{"compound": "rhombohedral CsF₆I", "space_group": "No. 166", "method": "SevenNet-0 (machine-learned potential)", "second-order elastic constant C11 [GPa]": 6.23, "second-order elastic constant C12 [GPa]": 3.73, "second-order elastic constant C13 [GPa]": 1.48, "second-order elastic constant C33 [GPa]": 9.32, "second-order elastic constant C44 [GPa]": -0.34}
{"compound": "tetragonal K₃NaO₂", "space_group": "No. 115", "method": "GGA-PBEsol", "remark": "doubtful: the cell is unstable against strain in DFT", "second-order elastic constant C11 [GPa]": 43.79, "second-order elastic constant C12 [GPa]": 44.45, "second-order elastic constant C13 [GPa]": 13.90, "second-order elastic constant C33 [GPa]": 73.21, "second-order elastic constant C44 [GPa]": -15.88}